Calculated properties

When Ba₄Sm₂Cu₂O₉ in P4̄n2, tetragonal is calculated with r2SCAN+U, the cell volume (34 atoms) is 547.1 Å³.

When P₄SeO₇ in P1̄, triclinic is calculated with r2SCAN+D3(BJ), the cell volume (24 atoms) is 369.9 Å³.

When ordered Hg₀.₄Cd₀.₆Se in Imm2, orthorhombic is calculated with r2SCAN+rVV10, the cell volume is 572.6 Å³ and the number of atoms in the cell is 20.

We ran DFT-PBE on Ni₂GaGe₃ in C222₁, orthorhombic and found that its cell volume is 361.0 Å³ and its number of atoms in the cell is 24.

We ran PET-MAD-S 1.6+D3(BJ) (machine-learned potential) on MgZnO₂ in R3̄m, rhombohedral and found that its cell volume (hexagonal axes) is 112.9 Å³ and its number of formula units Z is 3.

We ran MACE-MPA-0+D3(BJ) (machine-learned potential) on ordered Sn₀.₅Si₀.₅O₂ in P2₁, monoclinic and found that its cell volume is 213.7 Å³, its number of atoms in the cell is 12 and its volume per atom is 17.81 Å³.

When magnesium metastannate (MgSnO₃) in R3m, rhombohedral is calculated with DFT-PBE, the cell volume (hexagonal axes, 15 atoms) is 208.3 Å³.

When CaY2Au4Zn in R-3m is calculated with DFT (r2SCAN), the cell volume (hexagonal axes, Z = 3) is 511.0 Å³ and the volume per atom is 21.29 Å³.

We ran DFT-PBEsol on ordered Hf₀.₅Ti₀.₅O₂ in Cmmm, orthorhombic and found that its cell volume is 137.5 Å³ and its number of atoms in the cell is 12.

When gallium phosphide (GaP) in R3̄m, rhombohedral is calculated with PBE+D3(BJ), the cell volume (hexagonal axes, 12 atoms) is 244.9 Å³.

We ran DFT (r2SCAN) on LaRhGe in Pnma, orthorhombic and found that its cell volume is 245.0 Å³ and its number of atoms in the cell is 12.

When beta-copper gallium oxide is calculated with PET-OMAD-S (machine-learned potential), the cell volume (16 atoms) is 187.3 Å³ and the volume per atom is 11.71 Å³.